Computed values

Q: What does r2SCAN give for the calcium protactinium plutonium oxide Ca$_{2}$PaPuO$_{8}$ (Cmmm, #65)?
A: The valence-band effective DOS at 300 K is 1.7e+20 per cm³, the splitting between the top valence band and the next same-spin band is 0.34 eV and the energy distance to the opposite-spin VBM is 0.01 eV.